Simulation summary

Bi4Ru6O19 in P1 / r2SCAN meta-GGA (remark: has imaginary modes; may be too low, without LO-TO splitting) / phonon cutoff frequency 745 cm⁻¹
sodium hexatitanate in C2/m, #12 / r2SCAN meta-GGA / phonon cutoff frequency 1003 cm⁻¹ / highest zone-center longitudinal optical phonon frequency 1002 cm⁻¹ / first moment of the normalized phonon density of states 369 cm⁻¹ / Debye temperature θ_D from the average phonon frequency 709 K / widest phononic band gap 0 cm⁻¹ / zero-point vibrational energy (ZPVE) 68.7 meV/atom
BaNiCr2O8 in R-3, #148 / r2SCAN+U / phonon cutoff frequency 987 cm⁻¹ / highest zone-center longitudinal optical phonon frequency 979 cm⁻¹ / first moment of the normalized phonon density of states 397 cm⁻¹ / Debye temperature θ_D from the average phonon frequency 762 K / widest phononic band gap 429 cm⁻¹ / zero-point vibrational energy (ZPVE) 73.9 meV/atom
Cr2(PO4)3 in R-3c, #167 / r2SCAN+U (remark: may be too low, without LO-TO splitting) / phonon cutoff frequency 1062 cm⁻¹
Cs3Nb2Br9 in P63/mmc, #194 / r2SCAN+rVV10 / phonon cutoff frequency 284 cm⁻¹ / first moment of the normalized phonon density of states 107 cm⁻¹ / Debye temperature θ_D from the average phonon frequency 206 K / widest phononic band gap 17 cm⁻¹ / zero-point vibrational energy (ZPVE) 20.0 meV/atom / specific heat capacity at constant volume c_V (T = 298 K) 0.260 J/g·K
alpha-molybdenum monoboride / r2SCAN meta-GGA / phonon cutoff frequency 699 cm⁻¹ / first moment of the normalized phonon density of states 393 cm⁻¹ / Debye temperature θ_D from the average phonon frequency 755 K / widest phononic band gap 173 cm⁻¹ / zero-point vibrational energy (ZPVE) 73.2 meV/atom / specific heat capacity at constant volume c_V (T = 298 K) 0.342 J/g·K [experimental value: MoB (phase not stated): Debye temperature = 553 K (calorimetric, low-temperature specific heat)]
BaAgSeF in P4/nmm, #129 / r2SCAN meta-GGA / phonon cutoff frequency 338 cm⁻¹ / highest zone-center longitudinal optical phonon frequency 337 cm⁻¹ / first moment of the normalized phonon density of states 127 cm⁻¹ / Debye temperature θ_D from the average phonon frequency 244 K / widest phononic band gap 26 cm⁻¹ / zero-point vibrational energy (ZPVE) 23.6 meV/atom
KZnAs in P-6m2, #187 / r2SCAN+rVV10 / phonon cutoff frequency 274 cm⁻¹ / highest zone-center longitudinal optical phonon frequency 274 cm⁻¹ / first moment of the normalized phonon density of states 137 cm⁻¹ / Debye temperature θ_D from the average phonon frequency 263 K / widest phononic band gap 8 cm⁻¹ / zero-point vibrational energy (ZPVE) 25.5 meV/atom
Cs2CrF6 in Fm-3m / r2SCAN+U / phonon cutoff frequency 653 cm⁻¹ / highest zone-center longitudinal optical phonon frequency 653 cm⁻¹ / first moment of the normalized phonon density of states 239 cm⁻¹ / Debye temperature θ_D from the average phonon frequency 458 K / widest phononic band gap 166 cm⁻¹ / zero-point vibrational energy (ZPVE) 44.4 meV/atom
HoBi2O4I in P4/mmm, #123 / r2SCAN meta-GGA / phonon cutoff frequency 570 cm⁻¹ / first moment of the normalized phonon density of states 245 cm⁻¹ / Debye temperature θ_D from the average phonon frequency 471 K / widest phononic band gap 0 cm⁻¹ / zero-point vibrational energy (ZPVE) 45.6 meV/atom / specific heat capacity at constant volume c_V (T = 298 K) 0.222 J/g·K
ordered Hg0.5Zn0.5Te in I-42d, #122 / r2SCAN+rVV10 / phonon cutoff frequency 196 cm⁻¹ / highest zone-center longitudinal optical phonon frequency 196 cm⁻¹ / first moment of the normalized phonon density of states 106 cm⁻¹ / Debye temperature θ_D from the average phonon frequency 203 K / widest phononic band gap 22 cm⁻¹ / zero-point vibrational energy (ZPVE) 19.7 meV/atom
CaCu5-type SrCu5 / r2SCAN meta-GGA / phonon cutoff frequency 248 cm⁻¹ / first moment of the normalized phonon density of states 141 cm⁻¹ / Debye temperature θ_D from the average phonon frequency 271 K / widest phononic band gap 0 cm⁻¹ / zero-point vibrational energy (ZPVE) 26.3 meV/atom / specific heat capacity at constant volume c_V (T = 298 K) 0.354 J/g·K
BaSrTeSe in R3m, #160 / r2SCAN+rVV10 / phonon cutoff frequency 175 cm⁻¹ / highest zone-center longitudinal optical phonon frequency 175 cm⁻¹ / first moment of the normalized phonon density of states 98 cm⁻¹ / Debye temperature θ_D from the average phonon frequency 189 K / widest phononic band gap 0 cm⁻¹ / zero-point vibrational energy (ZPVE) 18.3 meV/atom
CsBi(SeO4)2 in R-3, #148 / r2SCAN meta-GGA / phonon cutoff frequency 959 cm⁻¹ / first moment of the normalized phonon density of states 340 cm⁻¹ / Debye temperature θ_D from the average phonon frequency 651 K / widest phononic band gap 326 cm⁻¹ / zero-point vibrational energy (ZPVE) 63.1 meV/atom / specific heat capacity at constant volume c_V (T = 298 K) 0.365 J/g·K
Gd3MoO7 in P212121, #19 / r2SCAN+U / phonon cutoff frequency 838 cm⁻¹ / highest zone-center longitudinal optical phonon frequency 838 cm⁻¹ / first moment of the normalized phonon density of states 317 cm⁻¹ / Debye temperature θ_D from the average phonon frequency 608 K / widest phononic band gap 15 cm⁻¹ / zero-point vibrational energy (ZPVE) 59.0 meV/atom
Bi2RuO6 in C2/m, #12 / r2SCAN meta-GGA (remark: has imaginary modes; may be too low, without LO-TO splitting) / phonon cutoff frequency 821 cm⁻¹